Computed values

compound	symmetry	theory	result
rock-salt ScSe	Fm-3m	LDA	cell volume V 152.0 Å³; number of formula units Z 4; volume per atom 19.00 Å³
CaIn2O4 (calcium indate)	Pnma	r2SCAN	cell volume V (Z = 4) 352.0 Å³